Formula; Symmetry; Method; Result
MnNb3O8; Cm; r2SCAN+U; "conventional cell volume 329.8 Å³; number of atoms in the cell 24"
Na3VSe4; Pnma; r2SCAN+rVV10; conventional cell volume (32 atoms) 801.3 Å³